Simulation summary

We ran vdW-DF on tetragonal CoPt<sub>12</sub>Rh<sub>3</sub> (P4/mmm, No. 123) and found that its total magnetic moment is 3.68 μB per formula unit.
When tetragonal BeB<sub>2</sub>S<sub>4</sub> (I-4, No. 82) is calculated with r2SCAN, the magnetic moment per formula unit is 0.00 μB.
When LaV2ReO10 (I4/m) is calculated with r2SCAN+rVV10, the total magnetic moment per formula unit is 0.00 μB.
We ran r2SCAN on Sc2Rh5Te (Pbam) and found that its M<sub>tot</sub> per f.u. is 0.00 μB.